Computed values

r2SCAN+U run on CrP2O7 (No. 2) finished: volume = 12 Å³/atom
r2SCAN meta-GGA run on MoNaRbO4 (No. 11) finished: volume = 19 Å³/atom